Simulation summary

| crystal | space group | functional | result |
|---|---|---|---|
| AgOSY | Pcca, orthorhombic | r²SCAN | elastic modulus c44 7.8 GPa; elastic modulus c55 57.6 GPa; elastic modulus c66 32.0 GPa |
| ThTa2O7 | C2/m | r²SCAN | elastic modulus c11 218 GPa; elastic modulus c12 111 GPa; elastic modulus c13 170 GPa; elastic modulus c22 465 GPa; elastic modulus c23 99.9 GPa; elastic modulus c33 297 GPa |
| VS3 | P21/m | r²SCAN+rVV10 | elastic modulus c11 139 GPa; elastic modulus c12 17.9 GPa; elastic modulus c13 6.5 GPa; elastic modulus c22 148 GPa; elastic modulus c23 22.2 GPa; elastic modulus c33 54.2 GPa |
| Zr2WMn3 | R-3m | r²SCAN | elastic modulus c11 249 GPa; elastic modulus c12 72.7 GPa; elastic modulus c13 87.2 GPa; elastic modulus c33 289 GPa; elastic modulus c44 58.4 GPa; elastic modulus c14 0.2 GPa |
| SbTe4V | C2/m, monoclinic | r²SCAN+rVV10 | elastic modulus c11 31.5 GPa; elastic modulus c12 18.8 GPa; elastic modulus c13 21.3 GPa; elastic modulus c22 65.9 GPa; elastic modulus c23 28.0 GPa; elastic modulus c33 82.4 GPa |
| Hg3Ta2(SO4)F10 | Fdd2 | r²SCAN+rVV10 | elastic modulus c44 4.5 GPa; elastic modulus c55 9.8 GPa; elastic modulus c66 27.0 GPa |
| Ca2MgZn9 | R-3m | r²SCAN | elastic modulus c11 99.9 GPa; elastic modulus c12 50.1 GPa; elastic modulus c13 35.4 GPa; elastic modulus c33 134 GPa; elastic modulus c44 15.9 GPa; elastic modulus c14 0.4 GPa |
| GeMg4Rh2Si | P-6m2, hexagonal | r²SCAN | elastic modulus c11 222 GPa; elastic modulus c12 105 GPa; elastic modulus c13 42.8 GPa; elastic modulus c33 124 GPa; elastic modulus c44 64.1 GPa |
| FH3KO3P | P21/c, monoclinic | r²SCAN | elastic modulus c11 33.7 GPa; elastic modulus c12 8.8 GPa; elastic modulus c13 12.8 GPa; elastic modulus c22 19.3 GPa; elastic modulus c23 13.7 GPa; elastic modulus c33 21.7 GPa |
| AsMnO6V | P-31c, trigonal | r²SCAN+U | elastic modulus c11 310 GPa; elastic modulus c12 157 GPa; elastic modulus c13 63.1 GPa; elastic modulus c33 157 GPa; elastic modulus c44 46.3 GPa; elastic modulus c15 6.6 GPa |
| Ni2O9V4 | Cc, monoclinic | r²SCAN+U | elastic modulus c46 3.1 GPa |
| AsPd2SiSr | I4mm, tetragonal | r²SCAN | elastic modulus c11 168 GPa; elastic modulus c12 47.9 GPa; elastic modulus c13 78.1 GPa; elastic modulus c33 153 GPa; elastic modulus c44 52.9 GPa; elastic modulus c66 29.2 GPa |
| FeSc2Si2 | C2/m, monoclinic | r²SCAN | elastic modulus c46 1.9 GPa |
| Hf2N2O | P1, triclinic | r²SCAN | elastic modulus c11 371 GPa; elastic modulus c12 152 GPa; elastic modulus c13 147 GPa; elastic modulus c22 375 GPa; elastic modulus c23 155 GPa; elastic modulus c33 370 GPa |
| IrRu2V | Ama2, orthorhombic | r²SCAN | elastic modulus c11 572 GPa; elastic modulus c12 195 GPa; elastic modulus c13 182 GPa; elastic modulus c22 521 GPa; elastic modulus c23 189 GPa; elastic modulus c33 540 GPa |
| Sc2PdZn6 | C2/m | r²SCAN | elastic modulus c44 40.2 GPa; elastic modulus c55 23.7 GPa; elastic modulus c66 45.8 GPa; elastic modulus c15 -24.5 GPa; elastic modulus c25 12.9 GPa; elastic modulus c35 8.5 GPa |
| Te3Zr2 | P21/m, monoclinic | r²SCAN+rVV10 | elastic modulus c46 8.7 GPa |
| NiPdY2 | P21/m, monoclinic | r²SCAN | elastic modulus c46 2.1 GPa |
| Co4Ge2Si2Ti3 | Immm, orthorhombic | r²SCAN | elastic modulus c11 276 GPa; elastic modulus c12 126 GPa; elastic modulus c13 89.3 GPa; elastic modulus c22 311 GPa; elastic modulus c23 101 GPa; elastic modulus c33 344 GPa |
| Sr3CaCu2O6 | Cm | r²SCAN | elastic modulus c11 219 GPa; elastic modulus c12 92.1 GPa; elastic modulus c13 61.4 GPa; elastic modulus c22 225 GPa; elastic modulus c23 53.3 GPa; elastic modulus c33 168 GPa |
| Al4AuLa2Pt3 | P-4m2, tetragonal | r²SCAN | elastic modulus c11 162 GPa; elastic modulus c12 79.9 GPa; elastic modulus c13 110 GPa; elastic modulus c33 157 GPa; elastic modulus c44 38.9 GPa; elastic modulus c66 6.0 GPa |
| Ca3MgZn | Cmcm, orthorhombic | r²SCAN | elastic modulus c11 50.3 GPa; elastic modulus c12 19.1 GPa; elastic modulus c13 7.3 GPa; elastic modulus c22 37.5 GPa; elastic modulus c23 19.2 GPa; elastic modulus c33 50.6 GPa |
| SnTe4Y2 | C2/m, monoclinic | r²SCAN+rVV10 | elastic modulus c11 52.2 GPa; elastic modulus c12 25.5 GPa; elastic modulus c13 23.4 GPa; elastic modulus c22 66.5 GPa; elastic modulus c23 21.7 GPa; elastic modulus c33 60.0 GPa |
| AgF4Ni | P21/c, monoclinic | r²SCAN+U | elastic modulus c46 -24.1 GPa |
| O10UV3 | P-1, triclinic | r²SCAN+U | elastic modulus c24 0.3 GPa; elastic modulus c25 1.0 GPa; elastic modulus c26 -10.2 GPa; elastic modulus c34 -1.3 GPa; elastic modulus c35 -1.6 GPa; elastic modulus c36 16.8 GPa |
| F2GeO | Pnna, orthorhombic | r²SCAN+rVV10 | elastic modulus c11 22.2 GPa; elastic modulus c12 -5.4 GPa; elastic modulus c13 6.5 GPa; elastic modulus c22 26.0 GPa; elastic modulus c23 6.7 GPa; elastic modulus c33 20.7 GPa |
| NaYGeO4 | Pnma | r²SCAN | elastic modulus c11 166 GPa; elastic modulus c12 63.5 GPa; elastic modulus c13 69.5 GPa; elastic modulus c22 154 GPa; elastic modulus c23 57.9 GPa; elastic modulus c33 164 GPa |
| Au4Ga2Sn5 | C2/m, monoclinic | r²SCAN | elastic modulus c44 18.5 GPa; elastic modulus c55 20.8 GPa; elastic modulus c66 23.6 GPa; elastic modulus c15 2.7 GPa; elastic modulus c25 -3.9 GPa; elastic modulus c35 2.6 GPa |
| Cu8Sc3Zn | R3m, rhombohedral | r²SCAN | elastic modulus c11 192 GPa; elastic modulus c12 91.2 GPa; elastic modulus c13 82.3 GPa; elastic modulus c33 194 GPa; elastic modulus c44 45.2 GPa; elastic modulus c14 -7.4 GPa |
| Hf2NbAl | P4/mmm | r²SCAN | elastic modulus c11 151 GPa; elastic modulus c12 123 GPa; elastic modulus c13 93.6 GPa; elastic modulus c33 164 GPa; elastic modulus c44 78.2 GPa; elastic modulus c66 74.5 GPa |
| CoNi2Sc8 | C2/m, monoclinic | r²SCAN | elastic modulus c11 114 GPa; elastic modulus c12 49.6 GPa; elastic modulus c13 48.7 GPa; elastic modulus c22 128 GPa; elastic modulus c23 51.0 GPa; elastic modulus c33 119 GPa |
| Al2Sc5Sn | I4/mcm, tetragonal | r²SCAN | elastic modulus c11 154 GPa; elastic modulus c12 22.6 GPa; elastic modulus c13 55.6 GPa; elastic modulus c33 83.9 GPa; elastic modulus c44 62.9 GPa; elastic modulus c66 42.1 GPa |